DFT results

We ran r2SCAN+rVV10 on Sn4In7Zn4MoSb15I in P1, No. 1 and found that its cell volume (Z = 1) is 1033 Å³. We ran r2SCAN meta-GGA on Ir2CaSr7O12 in R32, No. 155 and found that its unit cell volume (hexagonal axes, 66 atoms) is 960.3 Å³. When ZnHgS2 in P3m1, No. 156 is calculated with PBE+D3(BJ), the unit cell volume (4 atoms) is 89.95 Å³. When Y5Ge6 in Cmmm is calculated with r2SCAN+rVV10, the cell volume V is 486.2 Å³ and the number of formula units Z is 2. We ran PET-OMat-S+D3(BJ) (machine-learned potential) on InAuBr4 in C2/m, No. 12 and found that its volume of the unit cell is 353.9 Å³ and its number of formula units Z is 2. We ran r2SCAN meta-GGA on LaCuIn in P-62m and found that its unit cell volume (9 atoms) is 211.7 Å³. When HgCs2F5 in P4/mmm, No. 123 is calculated with HSE12, the unit cell volume is 192.8 Å³ and the number of atoms in the cell is 8. When InTlSiS4 in I222, No. 23 is calculated with r2SCAN+rVV10, the conventional cell volume (14 atoms) is 370.0 Å³ and the volume per atom is 26.43 Å³. When Ni7Si3 in C2/m is calculated with revTPSS, the unit cell volume (20 atoms) is 209.2 Å³. We ran LDA+U on Ti6ZrHfO16 in Pmmm, No. 47 and found that its conventional cell volume is 258.9 Å³ and its number of formula units Z is 1. We ran DFT (PBEsol) on CdPb3Se4 in R-3m, No. 166 and found that its volume of the conventional unit cell (hexagonal axes, Z = 3) is 643.0 Å³ and its volume per atom is 26.79 Å³. We ran vdW-DF on SnZr2HfO8 in P-42m, No. 111 and found that its unit cell volume is 142.0 Å³ and its number of formula units Z is 1.